Simulation summary

At the r2SCAN+SOC level, WV2(10-10) surface (space group P63/mmc) (4.2 Å film) shows a work function Φ of 4.35 eV.

At the PBEsol level, Cu2CaSi2(112) surface (space group I4/mmm) shows a work function Φ of 4.31 eV.

At the r2SCAN level, Rh3Ca4H12(110) surface (space group Im-3m) (top layer 2 H, then Ca2Rh2H2) shows a work function Φ of 3.84 eV.

At the r2SCAN level, the (151) surface of NbWB (space group Cmcm) shows a work function Φ of 3.94 eV.

At the r2SCAN level, In2Cu2Pd5(001) surface (space group Cmcm) shows a work function Φ of 4.55 eV.

At the r2SCAN level, the (001) surface of Ti2AuN (space group Cmcm) shows a work function Φ of 3.98 eV.

At the r2SCAN+rVV10 level, the (001) surface of Sc2HfTe2 (space group I4/mmm) shows a work function Φ of 4.40 eV.

According to HISS, Bi2AuCa(101) surface (space group P4/nmm) (12.6 Å film) has a work function Φ of 4.31 eV.

At the r2SCAN level, the (110) surface of LaNiSi2 (space group Cmcm) (no spin) shows a work function Φ of 2.74 eV.

At the HSE06 level, SnTiZr(101) surface (space group P4/nmm) (10.6 Å film) shows a work function Φ of 2.78 eV.

According to r2SCAN, a (110)-oriented film of CuAu2Ta (about 8 Å thick, with Li for the outermost Au) has a work function Φ of 3.40 eV.

At the r2SCAN level, Ir3Ge7(321) surface (space group Im-3m) shows a work function Φ of 4.63 eV.

According to r2SCAN, Zn4PtPdLa2(100) surface (space group Amm2) (top layer Zn, then LaPt) has a work function Φ of 3.90 eV.

At the r2SCAN level, ordered ScSe0.25S0.75(010) surface (space group Cmmm) (top layer Sc2SeS, then Sc) shows a work function Φ of 2.93 eV.

According to r2SCAN, the (10-10) surface of Ti6Pb2O (space group P-3m1) (ending in TiPb over 2 Ti) has a work function Φ of 4.16 eV.

According to r2SCAN, the (100) surface of Fe2AuAl3 (space group P4/mmm) (ending in 3 Al over Fe2Au) has a work function Φ of 3.61 eV.

At the PBEsol level, a (11-20)-oriented film of ZnPd2Ba6 (about 8 Å thick (on the ordered crystal's own axes), with Ca for the outermost Ba) shows a work function Φ of 2.55 eV.

At the r2SCAN level, half-Heusler CuMgSb(110) surface shows a work function Φ of 3.92 eV.

According to r2SCAN, the (110) surface of Cr3Ru (space group P4/mmm) (4.0 Å film) (remark: doubtful) has a work function Φ of 4.61 eV.

At the r2SCAN level, RuNi4Pr(100) surface (space group Cmmm) shows a work function Φ of 3.99 eV.

According to r2SCAN, SnAuSc(10-10) surface (space group P63mc) (7.8 Å film) has a work function Φ of 4.47 eV.

According to r2SCAN, Sc3CS2(001) surface (space group Immm) (top layer S, then Sc) has a work function Φ of 3.12 eV.

According to r2SCAN, a (100) film of HfZrTa2Si2 (about 8 Å thick, with Ti for the outermost Ta) has a work function Φ of 4.01 eV.

At the r2SCAN level, the (0001) surface of YNi5 (space group P6/mmm) (ending in YNi2 over 3 Ni) shows a work function Φ of 4.28 eV.

According to r2SCAN, SnCu3(112) surface (space group I4/mmm) (top layer SnCu3, then SnCu3) has a work function Φ of 4.63 eV.

According to r2SCAN, the (001) surface of V6MoMn (space group P4/mmm) (ending in VMo over 2 V) has a work function Φ of 3.61 eV.

At the r2SCAN+rVV10 level, the (001) surface of Y5NiSe4 (space group I4/m) (11.4 Å film) shows a work function Φ of 3.16 eV.

At the r2SCAN level, FeMn3(012) surface (space group Pmmm) shows a work function Φ of 4.46 eV.

At the r2SCAN level, Pt6NiCoMn8(110) surface (space group Cmcm) shows a work function Φ of 4.85 eV.

At the PBEsol level, Ca2N2S(010) surface (space group C2/c) (7.7 Å film) shows a work function Φ of 2.96 eV.

At the r2SCAN level, the (110) surface of YIrO5 (space group C2/c) (ending in O over O and O) shows a work function Φ of 6.68 eV.

According to r2SCAN, the (10-11) surface of Zr9Mo4B (space group P63/mmc) (ending in half a plane of Mo over Zr) has a work function Φ of 3.76 eV.